Computed values

With r²SCAN + SOC, we obtain for Y$_3$TaO$_7$ (space group Cmcm) a r2SCAN gap with the coupling of 3.95 eV.
With r²SCAN+rVV10, we obtain for Mg2SiTe4 (space group Pnma) a hole mass (along b) of 0.47 m_e, a hole mass (along a) of 0.87 m_e and a hole mass (along c) of 1.2 m_e.
With r²SCAN with HSE06 band edges, we obtain for Fe on Zr's site in tetragonal SrZrO3 (space group I4/mcm) (in the growth that favours it most) (remark: further charges may be stable; The perfect crystal gains by a distortion that a defect or a carrier set off in another calculation, so it is probably unstable at 0 K, and these numbers are for the undistorted form) a formation energy with Fermi level at valence band top (charge -1) of 2.96 eV, a formation energy with Fermi level at valence band top (charge -2) of 6.96 eV and a formation energy with Fermi level at valence band top (charge -3) of 12.39 eV.
Calculations on GeBi2Po4 (space group R-3m) with r²SCAN+rVV10 yield a mean electron effective mass of 0.10 electron masses.
Calculations on HoCdRhO$_4$ (space group Imma) with r²SCAN shifted to the HSE06 gap yield a refractive index at 589 nm (along a) of 2.37, a refractive index at 589 nm (along b) of 2.31 and a refractive index at 589 nm (along c) of 2.25.
With r²SCAN+rVV10, we obtain for RbLiTlCl3 (space group P21/m) a band centre from the valence band top (filled shells, Cl 3p) of -1.72 eV.
With r²SCAN with HSE06 band edges, we obtain for interstitial Ge in Li2GeF6 (space group P42/mnm) (in the growth that favours it most) (remark: further charges may be stable) a formation energy with Fermi level in mid gap of 2.04 eV.
With DFT (r2SCAN), we obtain for TiMoSn (space group I4/mmm) a mean Bader basin volume (Ti) of 11.1 Å³, a mean Bader basin volume (Mo) of 18.8 Å³ and a mean Bader basin volume (Sn) of 27.2 Å³.
With GW (G0W0@r²SCAN), we obtain for Ga$_6$S$_2$OSe$_6$ (space group Imm2) a calculated band gap of 3.09 eV.
With DFT (r2SCAN), we obtain for ZnPdScO$_4$ (space group C2/c) (calculated at 600 K) a cubic forces at classical thermal displacements percent of harmonic of 25, a four phonon percent of heat carrying phonons scattering of 10 and a tunnelling percent of conductivity of 6.
With DFT (r2SCAN), we obtain for Na2HPO3 (space group P21/c) an electron density of states mass of 2.6 m_e, an effective density of conduction states at 300 K of 1.1e+20 per cm³, a distance to the next conduction band of 0.26 eV, a hole mass of 15 m_e, a hole density of states mass of 9.5 m_e and an effective density of valence states at 300 K of 7.3e+20 per cm³.
With r²SCAN+rVV10 with HSE06 band edges, we obtain for Pm-3m ScAl3(110) on P63/mmc YCuO2(11-20) (remark: this method failed a lab check: a barrier's change between two metals on one substrate) an electron barrier of 0.972 eV and a hole barrier of 2.96 eV.